Computed values

At the DFT (r2SCAN) level, Y3CrS6 (Pnnm) shows an average vibrational frequency of the yttrium atoms of 147 cm^-1, an average vibrational frequency of the chromium atoms of 222 cm^-1 and an average vibrational frequency of the sulfur atoms of 247 cm^-1.